Calculated properties

## K3Cu3P2 (R-3m, rhombohedral), temperature: 300, doping: 20
a relaxation time of 10 fs in r2SCAN results
peak thermoelectric power factor (PF) for electrons at 300 K with a constant relaxation time of 10 fs: 13.1 μW/(cm K²)
peak thermoelectric power factor (PF) for holes at 300 K with a constant relaxation time of 10 fs: 19.0 μW/(cm K²)